Simulation summary

Within r2SCAN+rVV10, a MoxW1−xS2 (x = 0.5)/PbFI heterobilayer is found to have an interlayer binding energy per unit area of 13.0 meV Å⁻², an interlayer separation of 3.60 Å and an interface dipole of 0.101 eV.
Within r2SCAN, the Ta3WN4(11-20) surface in P-6m2 is found to have a surface formation energy of 2.55 J m⁻².
NaCl-type ThGe (100) covered by body-centered tetragonal In (110) was studied in r2SCAN+rVV10, where its work of separation equals 1.40 J m⁻², its d_min (film–substrate) equals 2.91 Å and its Φ(In) − Φ(ThGe) equals 0.249 eV.
Within r2SCAN, Ta2Ga3Al4 in C2/m is found to have an Im ε_inter at ħω = 3 eV of 27 and an Im ε_inter at ħω = 5 eV of 16.
LaMg4Ag in P-62m was studied in r2SCAN, where its hyperbolic window width equals 0.00 eV and its average interband contribution to Im(ε) in the 800–2500 nm range equals 41.
Within r2SCAN, DyGaSn in P63/mmc is found to have a theoretical density of 8.11 g cm⁻³, a signed distance to the hull of all other phases (positive above) of 163 meV per atom and a total density of states (TDOS) at EF of 0.34 per eV per atom.
Al2AsP in R3m was studied in PET-OMat-S (machine-learned potential) (remark: without LO-TO splitting), where its highest Γ-point phonon frequency equals 434 1/cm.
Within r2SCAN+rVV10, Cs3RbAu6S5 in P31m is found to have an unsigned quadrupole coupling constant (QCC) of Rb of 12.6 MHz and a highest NQR transition frequency for Rb of 6.30 MHz.
Within HSE06, Pm on Mg's site in Mg2Si2AsP3 in C2 (remark: 4f levels left out) is found to have an E(0/+) - E_VBM of 1.89 eV and an E_CBM - E(0/+) of 0.04 eV.
NaNbS3 in R-3 was studied in HSE06, where its lowest Γ-point phonon frequency excluding acoustic modes (imaginary reported as negative) equals 58.97 1/cm.
Within r2SCAN, W2Ru3Os3 in Pm is found to have an unscreened Drude plasma frequency ħω_p of 5.75 eV, a minimum unscreened plasma energy over polarizations of 4.81 eV, a percentage of solar radiation absorbed by an opaque slab of 36 %, a T_lum (film thickness 10 nm) of 14 %, a hyperbolic window width of 0.00 eV and an average interband contribution to Im(ε) in the 800–2500 nm range of 47.
Si on Ge's site next to a vacancy of O in alpha-quartz GeO2 in P3121 was studied in HSE06, where its Eb for Fermi level at the conduction band minimum (> 0 is attractive) equals -1.02 eV and its Eb for neutral defects (> 0 is attractive) equals -1.02 eV.